C4Si (R3m), +2.4% uniaxial strain along [0001], other dimensions held | GFN1-xTB (tight binding) | CBM effective mass: 0.83 m0
Pd2Au5Zn5 (C2/m) | r²SCAN | Pd 4d partial density of states at the Fermi level per eV per Pd atom: 0.25 | Au 5d partial density of states at the Fermi level per eV per Au atom: 0.079 | Zn 3d partial density of states at the Fermi level per eV per Zn atom: 0.006
monoclinic silver titanium sulfide (Ag5TiS4) (P2_1/c) | r2SCAN+rVV10 | average volume per atom: 19.2 A^3/atom
orthorhombic Ca-La-Rh compound Ca2LaRh (Cmcm) | r²SCAN | density of electronic states at ε_F: 0.49 per eV per atom
Hf2ZrSeTe5 (P3m1), at 4 GPa | HSE06+D3(BJ) | calculated E_gap: 0.00 eV
NaAuThSe3 (Cmcm) | HSE06 | calculated E_gap: 2.11 eV
(0001)-oriented trigonal Ni-Cu-Al compound Ni3Cu2Al surface (P-3m1), thickness t = 12.3 Å | PET-OMat-S (machine-learned potential) | E_surf: 1.91 J m⁻²
wurtzite CdTe (P6_3mc) | LDA | incompressibility: 46 GPa; vs experiment: CdTe (cubic ZnS type, F-43m): bulk modulus = 42 GPa (mean cation polyhedral modulus, equals crystal's by symmetry)
monoclinic CdAg2SiTeS3 (Cm) | r2SCAN + spin-orbit coupling (remark: The undoped crystal's own electrons and holes change the coefficient by 10 μV/K or more up to 10¹⁸ per cm³ at 900 K, and the second set's often at heavier doping and lower temperature too. Those values hang on the gap, and on giving electrons and holes the same relaxation time. r2SCAN usually makes a gap too narrow. HSE06 gives these bands a gap of 1.49 eV) | intrinsic conductivity per unit relaxation time (σ/τ) along the best-conducting principal axis at T = 600 K: 0.00064 ×10¹⁸ per Ω m s | intrinsic conductivity per unit relaxation time (σ/τ) along the best-conducting principal axis at T = 900 K: 0.025 ×10¹⁸ per Ω m s | undoped σ/τ along the second-best conducting axis at 600 K: 0.00050 ×10¹⁸ per Ω m s | undoped σ/τ along the second-best conducting axis at 900 K: 0.020 ×10¹⁸ per Ω m s | relaxation-time-normalized conductivity at 600 K (undoped, third-highest principal value): 0.00044 ×10¹⁸ per Ω m s | relaxation-time-normalized conductivity at 900 K (undoped, third-highest principal value): 0.017 ×10¹⁸ per Ω m s
tetragonal strontium calcium bismuth nitride (Sr2CaBiN) (P4/mmm) | HSE06 | calculated direct gap E_g^dir: 0.64 eV | calculated band gap in the presence of spin-orbit coupling: 0.21 eV | calculated min. direct gap (incl. SOC): 0.21 eV
triclinic Ni-Pd-Au compound Ni2Pd6Au3 (P-1) | r²SCAN | Ni-site μ_spin magnitude (incl. SOC): 1.15 μ_B | Pd-site μ_spin magnitude (incl. SOC): 0.15 μ_B | net spin magnetic moment including spin–orbit interaction: 3.07 μB per formula unit
NbAl3 on CdS(0001) | r²SCAN | areal energy density of the interface: 0.75 J m⁻²
F-43m InP(100) on F-43m GaAs(100), fit 2 | r2SCAN+rVV10 | shortest film–substrate distance: 2.37 Å
tetragonal ZnGdSbO (P4/nmm) | r2SCAN shifted to the HSE06 gap | ordinary index n_o at 589 nm (E ⊥ c): 3.77 | refractive index along the c axis at 589 nm: 3.65
monoclinic Y4CTe (C2/c) | r²SCAN | formation energy from the elements: -0.66 eV/atom
monoclinic Cs3Pb2C3O9I (C2/m) | r²SCAN | energy spacing of the two uppermost valence bands: 0.08 eV